According to PET-OMat-S (machine-learned potential), MnFeNi2 in Pmmm (remark: doubtful: it relaxed to a cell whose proportions differ from the given one's by over 8%) has a volume of the conventional unit cell (4 atoms) of 46.85 Å³ and a volume per atom of 11.71 Å³.

According to r²SCAN, Nb3TiC2Ge2 in P3m1 has a volume of the conventional unit cell of 112.7 Å³, a number of formula units Z of 1 and a volume per atom of 14.09 Å³.

According to PBEsol, K2SrO2 in P-3m1 has a volume of the conventional unit cell (Z = 1) of 119.7 Å³ and a volume per atom of 23.93 Å³.

At the r²SCAN level, CaPt in P63/mmc shows a volume of the conventional unit cell (4 atoms) of 97.76 Å³ and a volume per atom of 24.44 Å³.

According to r²SCAN, DyPdAl in Pnma has a volume of the conventional unit cell of 235.3 Å³ and a number of formula units Z of 4.

According to r²SCAN, Hf3Te5S in P3m1 has a volume of the conventional unit cell (Z = 1) of 277.1 Å³.

At the HSE06 level, W2P in I4/mcm shows a volume of the conventional unit cell (12 atoms) of 168.4 Å³.

At the PBE+D3 level, alpha-B6O shows a volume of the conventional unit cell (hexagonal axes, Z = 6) of 304.5 Å³.

According to r2SCAN+rVV10, Mg2(OH)4·7H2O in P2 has a volume of the conventional unit cell of 569.2 Å³ and a number of atoms in the cell of 62.

At the LDA level, LiPSe2 in Cm shows a volume of the conventional unit cell of 149.1 Å³ and a number of atoms in the cell of 8.

According to HSE06, MgHgSe2 in P3m1 has a volume of the conventional unit cell of 223.6 Å³ and a number of atoms in the cell of 8.

According to r²SCAN, CuZn2Mn3O8 in P-1 has a volume of the conventional unit cell (Z = 1) of 145.5 Å³.

At the SevenNet-l3i5 (machine-learned potential) level, HfVN2 in Ama2 shows a volume of the conventional unit cell of 334.0 Å³ and a number of atoms in the cell of 32.

At the r2SCAN+rVV10 level, LiCrVTe3 in R3c shows a volume of the conventional unit cell (hexagonal axes, 36 atoms) of 812.2 Å³ and a volume per atom of 22.56 Å³.

At the r²SCAN level, Ti8Si in P-3m1 shows a volume of the conventional unit cell of 295.9 Å³, a number of formula units Z of 2 and a volume per atom of 16.44 Å³.

According to PET-OMat-S (machine-learned potential), Co2PtNiAlSi in I2_12_12_1 has a volume of the conventional unit cell of 329.7 Å³, a number of atoms in the cell of 24 and a volume per atom of 13.74 Å³.

According to r2SCAN+SOC, B2NP in R3m has a volume of the conventional unit cell (hexagonal axes) of 210.1 Å³ and a number of atoms in the cell of 24.

At the r²SCAN level, LiMg4BiSb2 in R-3m shows a volume of the conventional unit cell (hexagonal axes) of 1250 Å³ and a number of atoms in the cell of 48.

At the MACE-MPA-0 (machine-learned potential) level, K2AgAuTe2 in P-6m2 shows a volume of the conventional unit cell of 200.5 Å³ and a number of formula units Z of 1.

At the MACE-MPA-0 (machine-learned potential) level, Ag2In2SeTe3 in C2 shows a volume of the conventional unit cell of 536.3 Å³ and a number of formula units Z of 2.

According to r2SCAN+D3(BJ)-ATM, Ta2Ti3N5 in P-6m2 has a volume of the conventional unit cell (Z = 1) of 101.5 Å³.

According to r²SCAN, CdZnTe2 in P3m1 has a volume of the conventional unit cell (16 atoms) of 510.5 Å³.

According to r²SCAN, Hg3GaSn2F9 in P-1 has a volume of the conventional unit cell of 295.4 Å³ and a number of formula units Z of 1.

According to vdW-DF-cx, stannite Cu2CoSnS4 has a volume of the conventional unit cell of 302.4 Å³ and a number of atoms in the cell of 16.